Simulation summary

We ran r²SCAN on NaCu2AsS4 in I-42m and found that its E_hull is 41 meV atom⁻¹, its cohesive energy is 3.42 eV per atom and its density ρ is 3.66 g/cm3. When Sr6P2ON in C2/m, no. 12 is calculated with r2SCAN+rVV10, the Fermi-level density of states is 0.26 per eV per atom. When ScBr3 (scandium bromide) in R-3, no. 148 is calculated with Boltzmann equation in r2SCAN+rVV10, the ratio of coherence conductivity κc to total lattice thermal conductivity κL at 300 K (BTE with the r2SCAN functional) is 6.06 %, the κL,max/κL,min at 300 K (r2SCAN, BTE) is 3.41, the lowest directional κL at 300 K (r2SCAN, phonon BTE) is 0.69 W m-1 K-1, the average phonon linewidth-to-frequency ratio at 300 K from the Boltzmann transport equation with r2SCAN is 2.28 % and the average κ_lat (r2SCAN+vdW, 300 K) is 1.8 W m-1 K-1. When Zr2Rh6B (zirconium rhodium boride) in Fm-3m, no. 225 is calculated with r²SCAN, the imaginary part of the dielectric constant due to interband transitions at 0.5 eV is 35, the imaginary part of the dielectric constant due to interband transitions at 0.75 eV is 36, the imaginary part of the dielectric constant due to interband transitions at 1 eV is 37, the imaginary part of the dielectric constant due to interband transitions at 1.25 eV is 17, the imaginary part of the dielectric constant due to interband transitions at 1.5 eV is 13 and the imaginary part of the dielectric constant due to interband transitions at 2 eV is 21. We ran r²SCAN on the (110) face of LaIrSi (lanthanum iridium silicide) in P2_13, no. 198 and found that its surface formation energy is 1.38 J m⁻². When the (10-11) surface of ilmenite-type ZnSiO3 in R-3 (ending in O over Si, from the bulk band edges) is calculated with r²SCAN, the E_vac − E_CBM is 3.83 eV. We ran DFT-LDA on BaZrTi2O7 (barium zirconium titanium oxide) in C2, no. 5 and found that its calculated min. direct gap is 3.834 eV. We ran PET-OMat-S (machine-learned potential) on Hf6NiGa2 in P-62m and found that its lowest zone-center optical phonon frequency (negative if imaginary) is 65.85 cm^-1. We ran r²SCAN on CaCu6Ga2 in P4/mmm and found that its ρλ product along the least favorable axis is 15.2 ×10⁻¹⁶ Ω m². We ran r2SCAN+rVV10 with HSE06 band edges on Hf on W's site in 2H-WS2 in P63/mmc and found that its zero-phonon energy for hole capture at a centre of charge -2 is 0.82 eV, its lattice reorganization energy λ (h⁺ capture, initial q = -2) is 0.01 eV, its vertical emission energy for radiative hole capture by the -2 state is 0.81 eV and its emission FWHM at 300 K for hole capture in charge state -2 is 0.06 eV. When Mg3BN3 in P4/mmm, no. 123 (temperature: 300 K) is calculated with r²SCAN, the wavenumber below which vibrational modes carry 50% of the heat current is 152 cm^-1 and the wavenumber below which vibrational modes carry 90% of the heat current is 328 cm^-1. We ran r²SCAN on a random substitutional alloy of Sr3Al2Sn0.5Si1.5 in Immm, no. 71 and found that its volume per atom is 28.9 Å³/atom.